DFT results

formula & space group & system & theory & remark & top zone-centre optical mode [cm⁻¹] \\
\hline
TaNb$_5$As$_2$P$_4$ & Imm2 & (001) biaxial strain, ε = -3% & DFT-PBEsol & without LO-TO splitting & 403 \\
Ni2AgSn6 & C2/m & - & SevenNet-l3i5 (machine-learned potential) & without LO-TO splitting & 155 \\